La6Al2SiS14 (P3), holes by r2SCAN + SOC -> maximum power factor divided by relaxation time at 300 K 5.1 ×10¹⁰ W/(m K² s), maximum power factor divided by relaxation time at 600 K 11 ×10¹⁰ W/(m K² s), maximum power factor divided by relaxation time at 900 K 15 ×10¹⁰ W/(m K² s)